Calculated properties

Formula; Space group; Functional; Result; measured
AuCN; #183; rev-vdW-DF2; "density 7.27 g/cm^3; energy relative to the most stable decomposition products 393 meV atom⁻¹"; density = 7.2 g/cm³ (hexagonal, 298 K)
Na3PS4; P-43m; HSE06; net magnetic moment μ 0.00 μ_B/atom; -
BeTe; P63mc; PBEsol, with HSE06's band energies; "μp in the basal plane of a uniaxial (tetragonal, trigonal or hexagonal) crystal 750 cm2/V·s; acoustic-phonon share of the inverse hole mobility 1/μh (nearest 5%) 20 %"; -
Fe₂PdCuSb₂(001) surface; #99; RPBE; "H adsorption energy (RPBE) 0.56 eV; CO adsorption energy (RPBE) -0.45 eV; relative adsorption energy Ead(H) − Ead(CO) at the RPBE level 1.01 eV"; -